When hexagonal LaCu2(10-11)/double perovskite Ca3WO6(10-1) is calculated with r²SCAN+rVV10, the minimum distance across the interface d_min is 1.98 Å and the potential step due to the interface dipole is 0.14 eV.
When tetragonal TaP(001)/cubic FeS2(100) is calculated with r²SCAN+rVV10, the minimum distance across the interface d_min is 2.34 Å.
We ran r²SCAN+rVV10 on NaCl-type ErAs(100)/zinc-blende ZnTe(100) and found that its minimum distance across the interface d_min is 2.44 Å and its potential step due to the interface dipole is -0.61 eV.
We ran r²SCAN+rVV10 on hexagonal SrPd5(0001)/trigonal SrZn2P2(0001) and found that its minimum distance across the interface d_min is 2.34 Å and its potential step due to the interface dipole is 0.73 eV.
When CsCl-type PrCd(100)/trigonal CaZn2P2(10-11) is calculated with r²SCAN+rVV10, the minimum distance across the interface d_min is 2.72 Å and the potential step due to the interface dipole is -0.35 eV.
When tetragonal V3B2(100)/orthorhombic CaSc2O4(100) is calculated with r²SCAN+rVV10, the minimum distance across the interface d_min is 1.88 Å and the potential step due to the interface dipole is 1.94 eV.
We ran r²SCAN+rVV10 on orthorhombic V2C(010)/cubic BP(110) and found that its minimum distance across the interface d_min is 1.63 Å and its potential step due to the interface dipole is -1.88 eV.
When fcc Au(111)/cubic SrO(100) is calculated with r²SCAN+rVV10, the minimum distance across the interface d_min is 2.73 Å and the potential step due to the interface dipole is 2.06 eV.